First-principles data

| Formula | Symmetry | Functional | Result |
|---|---|---|---|
| Al₈PAs₇ | Pm | PET-OMAD-S (machine-learned potential) | volume of the unit cell 361.1 Å³; number of atoms in the cell 16 |
| Hf₄ScN₄ | I4/m | PET-OMat-S (machine-learned potential) | volume of the unit cell (Z = 2) 233.9 Å³ |
| HfHgCu4 | F-43m | r2SCAN-L | cell volume V 345.2 Å³; number of atoms in the cell 24 |
| CoCe₆Si₃ | Immm | r²SCAN | unit cell volume (Z = 4) 979.2 Å³ |